Calculated properties

orthorhombic SrPtCuAl5 in Imm2; DFT (r2SCAN); energy above the hull (EAH) 9 meV atom⁻¹; cohesive energy (E_coh) 4.27 eV/atom; DOS at the Fermi level 0.26 per eV per atom; band-structure Sommerfeld coefficient γ_band 4.88 mJ/(mol K²); crystal density 5.43 g/cm³; energy of formation including the spin-orbit interaction -0.597 eV/atom
cubic TiRhIr6 in Fm-3m; DFT (r2SCAN); energy above the hull (EAH) 9 meV atom⁻¹; cohesive energy (E_coh) 7.01 eV/atom; DOS at the Fermi level 0.67 per eV per atom; band-structure Sommerfeld coefficient γ_band 12.56 mJ/(mol K²); crystal density 19.08 g/cm³; energy of formation including the spin-orbit interaction -0.398 eV/atom
Sc4HfZr3N8 in R-3m; DFT (r2SCAN); energy above the hull (EAH) 10 meV atom⁻¹; cohesive energy (E_coh) 6.96 eV/atom; DOS at the Fermi level 0.24 per eV per atom; band-structure Sommerfeld coefficient γ_band 9.1 mJ/(mol K²); crystal density 6.63 g/cm³; energy of formation including the spin-orbit interaction -2.098 eV/atom
hexagonal YRh3Al2 in P6/mmm; DFT (r2SCAN); energy above the hull (EAH) 124 meV atom⁻¹; cohesive energy (E_coh) 5.55 eV/atom; DOS at the Fermi level 0.47 per eV per atom; band-structure Sommerfeld coefficient γ_band 6.72 mJ/(mol K²); crystal density 7.48 g/cm³
tetragonal CaAg4In4 in I4/m; DFT (r2SCAN); energy above the hull (EAH) 114 meV atom⁻¹; cohesive energy (E_coh) 2.70 eV/atom; DOS at the Fermi level 0.31 per eV per atom; band-structure Sommerfeld coefficient γ_band 6.66 mJ/(mol K²); crystal density 7.44 g/cm³
orthorhombic ScGa5 in Cmmm; DFT (r2SCAN); energy above the hull (EAH) 127 meV atom⁻¹; cohesive energy (E_coh) 3.25 eV/atom; DOS at the Fermi level 0.48 per eV per atom; band-structure Sommerfeld coefficient γ_band 6.72 mJ/(mol K²); crystal density 6.29 g/cm³
monoclinic ScCuZn3 in P2_1/m; DFT (r2SCAN); energy above the hull (EAH) 74 meV atom⁻¹; cohesive energy (E_coh) 2.71 eV/atom; DOS at the Fermi level 0.41 per eV per atom; band-structure Sommerfeld coefficient γ_band 4.80 mJ/(mol K²); crystal density 6.55 g/cm³
tetragonal MgPd2Sb in P4/mmm; DFT (r2SCAN); energy above the hull (EAH) 59 meV atom⁻¹; cohesive energy (E_coh) 3.68 eV/atom; DOS at the Fermi level 0.33 per eV per atom; band-structure Sommerfeld coefficient γ_band 3.12 mJ/(mol K²); crystal density 8.68 g/cm³; energy of formation including the spin-orbit interaction -0.556 eV/atom
Y5RuPd2 in Pbam; DFT (r2SCAN); energy above the hull (EAH) 29 meV atom⁻¹; cohesive energy (E_coh) 4.97 eV/atom; DOS at the Fermi level 0.59 per eV per atom; band-structure Sommerfeld coefficient γ_band 11.20 mJ/(mol K²); crystal density 6.37 g/cm³
Ti4AlPN2 in P-6m2; DFT (r2SCAN); energy above the hull (EAH) 82 meV atom⁻¹; cohesive energy (E_coh) 5.83 eV/atom; DOS at the Fermi level 0.32 per eV per atom; band-structure Sommerfeld coefficient γ_band 6.00 mJ/(mol K²); crystal density 4.55 g/cm³
orthorhombic Sr2Ir3In5 in Cmc2_1; DFT (r2SCAN); energy above the hull (EAH) 60 meV atom⁻¹; cohesive energy (E_coh) 4.10 eV/atom; DOS at the Fermi level 0.47 per eV per atom; band-structure Sommerfeld coefficient γ_band 11.1 mJ/(mol K²); crystal density 9.74 g/cm³; energy of formation including the spin-orbit interaction -0.390 eV/atom
tetragonal Mg3CuGa12 in P4/mmm; DFT (r2SCAN); energy above the hull (EAH) 110 meV atom⁻¹; cohesive energy (E_coh) 2.69 eV/atom; DOS at the Fermi level 0.35 per eV per atom; band-structure Sommerfeld coefficient γ_band 13.3 mJ/(mol K²); crystal density 5.86 g/cm³